Computed values

When Co2Fe [#139] is calculated with r2SCAN meta-GGA, the formation energy per atom is -0.1 eV/atom.
We ran r2SCAN + SOC on Zn3CoZr4 [#123] and found that its mL(Co) with spins along the c direction is 0.054 μB and its orbital moment μL of Co for spins parallel to the a axis is 0.056 μB.
We ran r2SCAN meta-GGA on Pd6ZrSr [#123] and found that its dip position in the reflection spectrum is 400 nm and its reflectivity at the dip wavelength is 46 %.
When free carriers (electrons) in Ga2Mg3Se6 [#146] is calculated with r2SCAN + SOC, the peak τ-scaled power factor σS²/τ at 300 K is 2.0 ×10¹⁰ W/(m K² s), the peak τ-scaled power factor σS²/τ at 600 K is 5.3 ×10¹⁰ W/(m K² s) and the peak τ-scaled power factor σS²/τ at 900 K is 9.1 ×10¹⁰ W/(m K² s).
We ran LDA (VWN) on Pt3SnS8 [#164] (remark: doubtful: it includes the strain energy of another functional's geometry) and found that its SnS2–PtS2 mixing energy (P-3m1 endmembers as reference) is -11.12 meV/atom.
When CaCo2Ga2B [P4/mmm] is calculated with r2SCAN meta-GGA, the dip position in the reflection spectrum is 490 nm and the reflectivity at the dip wavelength is 32 %.
We ran r2SCAN+rVV10 on CsRbAuSb [P21/m] and found that its root-mean-square displacement of Cs along one axis at 0 K is 0.054 Å, its root-mean-square displacement of Rb along one axis at 0 K is 0.057 Å, its root-mean-square displacement of Au along one axis at 0 K is 0.045 Å and its root-mean-square displacement of Sb along one axis at 0 K is 0.047 Å.
When AlGaIn5P7 [#160] (+2.4% biaxial strain in the (0001) plane) is calculated with r2SCAN meta-GGA, the out-of-plane strain ε⊥ for the (0001) orientation is -1.267 %.
We ran r2SCAN+rVV10 on RuCuRbCl6 [#5] and found that its m(Cu) is 0.50 μB and its m(Ru) is 0.83 μB.
We ran r2SCAN meta-GGA on U2LaLi3Se6 [#12] and found that its energy above the ground-state hull is 29 meV/atom, its energy of cohesion is 4.60 eV/atom, its volumetric mass density is 6.10 g/cm^3 and its energy of formation including the spin-orbit interaction is -1.688 eV/atom.
We ran r2SCAN+rVV10 on Au2SrSe2 [#141] (at 300 K) and found that its median vg (heat carriers, highest-κ direction) is 1.4 km s⁻¹ and its median relaxation time of heat-carrying phonons along the highest-κ direction is 1.8 ps.
We ran r2SCAN+rVV10 on Bi2SbTe3 [#164] and found that its formation energy per atom is -0.2 eV/atom.
When Mo3WSe8 [#187] (at 300 K) is calculated with r2SCAN+rVV10, the v_median of heat carriers along the axis of smallest κ is 1.4 km s⁻¹ and the median heat-carrier lifetime in the least thermally conductive direction is 150 ps.
We ran r2SCAN meta-GGA on GaMn2Si [#123] and found that its magnetization M is 0.0 Bohr magnetons per atom.
When AlSiPS [#156] is calculated with r2SCAN+rVV10, the VB1–VB2 splitting is 0.99 eV.
When BaSe2Te [#113] is calculated with PBEsol+D3(BJ), the theoretical E_gap is 1.0 eV.